Calculated properties

1. TiGeO$_{4}$ in Cmmm, orthorhombic: DFT (PBE) conventional cell volume 122.9 Å³, number of formula units Z 2
2. InGa2B2N5 in I-4m2: DFT (PBEsol) volume of the unit cell (20 atoms) 191.1 Å³, volume per atom 9.557 Å³
3. InGaAlSb$_{3}$ in P3m1, trigonal: DFT (PBEsol) unit cell volume (12 atoms) 369.9 Å³
4. TaMo$_{3}$As$_{4}$ in Cmc2$_{1}$, orthorhombic: DFT (r2SCAN) conventional cell volume 534.6 Å³, number of formula units Z 4, volume per atom 16.71 Å³
5. SrCaMgGa in F-43m, cubic: DFT (LDA) volume of the unit cell (Z = 4) 434.7 Å³
6. Ta$_{2}$SiGe$_{3}$ in P3m1, trigonal: optPBE-vdW unit-cell volume 142.5 Å³, number of formula units Z 1
7. K$_{2}$CmCl$_{5}$ in Pnma, orthorhombic: r²SCAN+rVV10 cell volume (32 atoms) 849.0 Å³, volume per atom 26.53 Å³
8. Ga6P3Sb2As in Cm: DFT (r2SCAN) cell volume (Z = 2) 558.5 Å³
9. Rh$_{2}$MoWO$_{10}$ in Pmm2, orthorhombic: DFT (r2SCAN) unit-cell volume 158.6 Å³, number of formula units Z 1
10. SrAu2Se4 in I41/a: DFT (PBEsol) unit cell volume 705.5 Å³, number of formula units Z 4
11. Al$_{2}$AsSb in C222, orthorhombic: DFT (PBEsol) unit cell volume 622.3 Å³, number of formula units Z 6
12. PdNi$_{3}$ in P4/mmm, tetragonal: CHGNet 0.3.0 (machine-learned potential) volume of the conventional unit cell 96.08 Å³, number of atoms in the cell 8
13. SiO$_{2}$ in I-43m, cubic: DFT (r2SCAN) cell volume 672.1 Å³, number of atoms in the cell 36
14. Ti$_{3}$C$_{2}$Cl$_{2}$ in R-3m, rhombohedral: DFT (r2SCAN) unit cell volume (hexagonal axes, Z = 3) 300.1 Å³, volume per atom 14.29 Å³
15. Ca$_{2}$Ta$_{2}$O$_{7}$ in Cmc2$_{1}$, orthorhombic: DFT (r2SCAN) cell volume V 576.4 Å³, number of atoms in the cell 44
16. geikielite (MgTiO$_{3}$): SevenNet-l3i5 (machine-learned potential) conventional cell volume (hexagonal axes, Z = 6) 316.4 Å³